chalcopyrite MgSnAs2 (space group I-42d), Mg vacancy by r2SCAN+rVV10 with HSE06 band edges (remark: further charges may be stable) => zero phonon line (electron capture at charge 0) 0.74 eV, relaxation energy (electron capture at charge 0) 1.00 eV
TiSnO4 (space group I41md, tetragonal), Cl substitutional on O, Wyckoff 8b, (x, y, z) = (0, 0.2, 0.24) by r2SCAN with HSE06 band edges (remark: further charges may be stable) => zero phonon line (hole capture at charge 0) 3.24 eV, relaxation energy (hole capture at charge 0) 0.78 eV, mean phonon energy (hole capture at charge 0) 74 meV, lower bound on the Huang Rhys factor (hole capture at charge 0) 10.5, classical barrier to nonradiative capture (hole capture at charge 0) 1.95 eV, emission peak if radiative (hole capture at charge 0) 2.46 eV
Sr6YAl(BO3)6 (space group R-3, rhombohedral), Si substitutional on B by r2SCAN with HSE06 band edges => zero phonon line (hole capture at charge -1) 4.35 eV, relaxation energy (hole capture at charge -1) 1.63 eV, mean phonon energy (hole capture at charge -1) 78 meV, lower bound on the Huang Rhys factor (hole capture at charge -1) 21.0, classical barrier to nonradiative capture (hole capture at charge -1) 1.13 eV, emission peak if radiative (hole capture at charge -1) 2.72 eV
Ruddlesden-Popper SrLa2Al2O7, Mg substitutional on Al by r2SCAN with HSE06 band edges (remark: further charges may be stable) => zero phonon line (electron capture at charge 0) 3.48 eV, relaxation energy (electron capture at charge 0) 1.09 eV, mean phonon energy (electron capture at charge 0) 58 meV, lower bound on the Huang Rhys factor (electron capture at charge 0) 18.6, classical barrier to nonradiative capture (electron capture at charge 0) 1.31 eV, emission peak if radiative (electron capture at charge 0) 2.39 eV
GaAl4P5 (space group Imm2), P on Ga's site by r2SCAN with HSE06 band edges => zero phonon line (hole capture at charge +1) 1.24 eV, relaxation energy (hole capture at charge +1) 0.24 eV, mean phonon energy (hole capture at charge +1) 41 meV, lower bound on the Huang Rhys factor (hole capture at charge +1) 5.8, classical barrier to nonradiative capture (hole capture at charge +1) 1.06 eV, emission peak if radiative (hole capture at charge +1) 1.00 eV
KInBr4 (space group Pnna, orthorhombic), Ni substitutional on In by r2SCAN+rVV10 with HSE06 band edges (remark: further charges may be stable) => zero phonon line (hole capture at charge -1) 2.17 eV, relaxation energy (hole capture at charge -1) 0.80 eV, mean phonon energy (hole capture at charge -1) 15 meV, lower bound on the Huang Rhys factor (hole capture at charge -1) 53.2, emission peak if radiative (hole capture at charge -1) 1.37 eV
orthorhombic SiP (space group Cmc21, orthorhombic), S substitutional on P, 4a site at (0, 0.0, 0.64) by r2SCAN+rVV10 with HSE06 band edges => zero phonon line (hole capture at charge -1) 1.37 eV, relaxation energy (hole capture at charge -1) 0.82 eV, mean phonon energy (hole capture at charge -1) 18 meV, lower bound on the Huang Rhys factor (hole capture at charge -1) 45.2, classical barrier to nonradiative capture (hole capture at charge -1) 0.09 eV, emission peak if radiative (hole capture at charge -1) 0.55 eV
Ag2GaBO4 (space group I-4, tetragonal), Co substitutional on Ga by r2SCAN with HSE06 band edges (remark: further charges may be stable) => zero phonon line (electron capture at charge +1) 1.13 eV, relaxation energy (electron capture at charge +1) 0.39 eV, mean phonon energy (electron capture at charge +1) 86 meV, lower bound on the Huang Rhys factor (electron capture at charge +1) 4.5, classical barrier to nonradiative capture (electron capture at charge +1) 0.36 eV, emission peak if radiative (electron capture at charge +1) 0.75 eV
α-quartz GeO2, Ga substitutional on Ge by HSE06 => zero phonon line (electron capture at charge 0) 3.99 eV, relaxation energy (electron capture at charge 0) 1.39 eV, mean phonon energy (electron capture at charge 0) 59 meV, lower bound on the Huang Rhys factor (electron capture at charge 0) 23.6, classical barrier to nonradiative capture (electron capture at charge 0) 1.21 eV, emission peak if radiative (electron capture at charge 0) 2.59 eV
CaZnOS (space group P63mc, hexagonal), Eu substitutional on Ca by r2SCAN with HSE06 band edges => zero phonon line (electron capture at charge +1) 2.11 eV, relaxation energy (electron capture at charge +1) 0.60 eV, mean phonon energy (electron capture at charge +1) 54 meV, lower bound on the Huang Rhys factor (electron capture at charge +1) 11.0, classical barrier to nonradiative capture (electron capture at charge +1) 0.95 eV, emission peak if radiative (electron capture at charge +1) 1.51 eV
MgMoO4·H2O (space group P-1), F on O's site, site 2i at 0.14 0.63 0.83 by r2SCAN with HSE06 band edges => zero phonon line (hole capture at charge 0) 4.00 eV, relaxation energy (hole capture at charge 0) 1.39 eV, mean phonon energy (hole capture at charge 0) 81 meV, lower bound on the Huang Rhys factor (hole capture at charge 0) 17.1, classical barrier to nonradiative capture (hole capture at charge 0) 1.21 eV, emission peak if radiative (hole capture at charge 0) 2.60 eV
Ba2ZnSi2O7 (space group C2/c, monoclinic), Si on the Zn site by r2SCAN with HSE06 band edges (remark: further charges may be stable) => zero phonon line (hole capture at charge 0) 4.32 eV, relaxation energy (hole capture at charge 0) 1.80 eV, mean phonon energy (hole capture at charge 0) 64 meV, lower bound on the Huang Rhys factor (hole capture at charge 0) 28.1, classical barrier to nonradiative capture (hole capture at charge 0) 0.89 eV, emission peak if radiative (hole capture at charge 0) 2.52 eV
Ba7Zr(BO3)6 (space group R-3, rhombohedral), Be substitutional on B by r2SCAN with HSE06 band edges => zero phonon line (electron capture at charge 0) 4.41 eV, relaxation energy (electron capture at charge 0) 1.35 eV, mean phonon energy (electron capture at charge 0) 63 meV, lower bound on the Huang Rhys factor (electron capture at charge 0) 21.6, classical barrier to nonradiative capture (electron capture at charge 0) 1.73 eV, emission peak if radiative (electron capture at charge 0) 3.06 eV
YAgMgF6 (space group P42nm), F vacancy, site 4c at 0.17 0.17 0.51 by r2SCAN with HSE06 band edges (remark: further charges may be stable) => zero phonon line (hole capture at charge -1) 2.55 eV
Ag2ZnSnS4 (space group I-4), Mn on Sn's site by r2SCAN with HSE06 band edges (remark: further charges may be stable) => zero phonon line (hole capture at charge -1) 0.93 eV, relaxation energy (hole capture at charge -1) 0.12 eV, emission peak if radiative (hole capture at charge -1) 0.81 eV, emission width at 300 K (hole capture at charge -1) 0.19 eV
Bi2GeO5 (space group Cmc21, orthorhombic), Ge on the Bi site by r2SCAN with HSE06 band edges => zero phonon line (hole capture at charge -1) 1.99 eV, relaxation energy (hole capture at charge -1) 1.24 eV, mean phonon energy (hole capture at charge -1) 44 meV, lower bound on the Huang Rhys factor (hole capture at charge -1) 27.9, classical barrier to nonradiative capture (hole capture at charge -1) 0.11 eV, emission peak if radiative (hole capture at charge -1) 0.75 eV
2H-MoTe2 (space group P63/mmc, hexagonal), native Mo interstitial by HSE06 => zero phonon line (hole capture at charge 0) 0.77 eV, relaxation energy (hole capture at charge 0) 0.05 eV, emission peak if radiative (hole capture at charge 0) 0.72 eV, emission width at 300 K (hole capture at charge 0) 0.12 eV
Pr2O2Te (space group I4/mmm, tetragonal), native Pr interstitial by r2SCAN with HSE06 band edges => zero phonon line (hole capture at charge +2) 1.20 eV, relaxation energy (hole capture at charge +2) 0.61 eV, mean phonon energy (hole capture at charge +2) 39 meV, lower bound on the Huang Rhys factor (hole capture at charge +2) 15.5, classical barrier to nonradiative capture (hole capture at charge +2) 0.14 eV, emission peak if radiative (hole capture at charge +2) 0.59 eV
4H-SiC (space group P63mc), Cu on C's site, site 2a at 0 0 0.19 by r2SCAN with HSE06 band edges (remark: further charges may be stable) => zero phonon line (electron capture at charge +2) 1.79 eV, relaxation energy (electron capture at charge +2) 0.48 eV, mean phonon energy (electron capture at charge +2) 63 meV, lower bound on the Huang Rhys factor (electron capture at charge +2) 7.7, classical barrier to nonradiative capture (electron capture at charge +2) 0.89 eV, emission peak if radiative (electron capture at charge +2) 1.31 eV
LaV3O9 (space group P21/m, monoclinic), Mo substitutional on vanadium, crystallographic site 4f, (x, y, z) = (0.44, 0.57, 0.3) by r2SCAN with HSE06 band edges => zero phonon line (hole capture at charge 0) 3.22 eV, relaxation energy (hole capture at charge 0) 0.59 eV, mean phonon energy (hole capture at charge 0) 78 meV, lower bound on the Huang Rhys factor (hole capture at charge 0) 7.6, classical barrier to nonradiative capture (hole capture at charge 0) 2.91 eV, emission peak if radiative (hole capture at charge 0) 2.62 eV
Ba5V3O12F (space group P63/m), La on Ba's site, site 4f at 1/3 2/3 0.0 by r2SCAN with HSE06 band edges (remark: further charges may be stable) => zero phonon line (hole capture at charge 0) 4.78 eV, relaxation energy (hole capture at charge 0) 0.42 eV, mean phonon energy (hole capture at charge 0) 76 meV, lower bound on the Huang Rhys factor (hole capture at charge 0) 5.5, emission peak if radiative (hole capture at charge 0) 4.36 eV
Na6CdCl8 (space group Fm-3m, cubic), O substitutional on Cl, atomic position 24e: 0.24, 0, 0 by r2SCAN with HSE06 band edges => zero phonon line (electron capture at charge 0) 2.98 eV, relaxation energy (electron capture at charge 0) 1.59 eV, mean phonon energy (electron capture at charge 0) 22 meV, lower bound on the Huang Rhys factor (electron capture at charge 0) 72.8, classical barrier to nonradiative capture (electron capture at charge 0) 0.30 eV, emission peak if radiative (electron capture at charge 0) 1.38 eV
YIn3S6 (space group P21/m, monoclinic), native S interstitial by r2SCAN with HSE06 band edges => zero phonon line (hole capture at charge +1) 1.01 eV, relaxation energy (hole capture at charge +1) 0.89 eV
CaMg3(CO3)4 (space group R32, rhombohedral), Li substitutional on Mg by r2SCAN with HSE06 band edges => zero phonon line (electron capture at charge 0) 5.03 eV, relaxation energy (electron capture at charge 0) 1.36 eV, mean phonon energy (electron capture at charge 0) 99 meV, lower bound on the Huang Rhys factor (electron capture at charge 0) 13.7, classical barrier to nonradiative capture (electron capture at charge 0) 2.49 eV, emission peak if radiative (electron capture at charge 0) 3.67 eV
Mg2Ti3O8 (space group P63mc), interstitial O by r2SCAN with HSE06 band edges (remark: further charges may be stable) => zero phonon line (electron capture at charge +1) 2.74 eV, relaxation energy (electron capture at charge +1) 1.43 eV, mean phonon energy (electron capture at charge +1) 79 meV, emission peak if radiative (electron capture at charge +1) 1.31 eV, emission width at 300 K (electron capture at charge +1) 0.83 eV
CdGeN2 (space group I-42d, tetragonal), N on the Ge site by r2SCAN with HSE06 band edges => zero phonon line (hole capture at charge 0) 1.73 eV, relaxation energy (hole capture at charge 0) 0.29 eV, mean phonon energy (hole capture at charge 0) 80 meV, classical barrier to nonradiative capture (hole capture at charge 0) 1.79 eV, emission peak if radiative (hole capture at charge 0) 1.44 eV, emission width at 300 K (hole capture at charge 0) 0.37 eV
ordered In0.25Al0.75As (space group P-43m, cubic), As vacancy by r2SCAN with HSE06 band edges => zero phonon line (hole capture at charge 0) 1.19 eV, relaxation energy (hole capture at charge 0) 0.38 eV, mean phonon energy (hole capture at charge 0) 21 meV, lower bound on the Huang Rhys factor (hole capture at charge 0) 17.7, classical barrier to nonradiative capture (hole capture at charge 0) 0.43 eV, emission peak if radiative (hole capture at charge 0) 0.81 eV
SrAl2S4 (space group Fddd, orthorhombic), native Al interstitial by r2SCAN with HSE06 band edges => zero phonon line (hole capture at charge -1) 2.85 eV, relaxation energy (hole capture at charge -1) 0.78 eV, emission peak if radiative (hole capture at charge -1) 2.08 eV, emission width at 300 K (hole capture at charge -1) 0.50 eV
LaSbS2Br2 (space group P21/c), Sb vacancy, site 4e at 0.23 0.66 0.95 by r2SCAN+rVV10 with HSE06 band edges => zero phonon line (electron capture at charge +1) 1.61 eV, relaxation energy (electron capture at charge +1) 1.00 eV, mean phonon energy (electron capture at charge +1) 15 meV, lower bound on the Huang Rhys factor (electron capture at charge +1) 65.7, classical barrier to nonradiative capture (electron capture at charge +1) 0.09 eV, emission peak if radiative (electron capture at charge +1) 0.61 eV
TiSn3O8 (space group Immm, orthorhombic), native Ti interstitial by r2SCAN with HSE06 band edges (remark: further charges may be stable) => zero phonon line (hole capture at charge +3) 2.31 eV, relaxation energy (hole capture at charge +3) 1.16 eV, mean phonon energy (hole capture at charge +3) 72 meV, lower bound on the Huang Rhys factor (hole capture at charge +3) 16.1, emission peak if radiative (hole capture at charge +3) 1.16 eV
Li5TaO5 (space group C2/m, monoclinic), native O interstitial by r2SCAN with HSE06 band edges => zero phonon line (electron capture at charge -1) 2.88 eV, relaxation energy (electron capture at charge -1) 1.66 eV, mean phonon energy (electron capture at charge -1) 63 meV, lower bound on the Huang Rhys factor (electron capture at charge -1) 26.4, classical barrier to nonradiative capture (electron capture at charge -1) 0.22 eV, emission peak if radiative (electron capture at charge -1) 1.22 eV
Zn2GaO2N (space group Cmc21, orthorhombic), C substitutional on O by r2SCAN with HSE06 band edges (remark: further charges may be stable) => zero phonon line (electron capture at charge +1) 1.45 eV, relaxation energy (electron capture at charge +1) 0.45 eV, mean phonon energy (electron capture at charge +1) 54 meV, lower bound on the Huang Rhys factor (electron capture at charge +1) 8.4, classical barrier to nonradiative capture (electron capture at charge +1) 0.55 eV, emission peak if radiative (electron capture at charge +1) 1.00 eV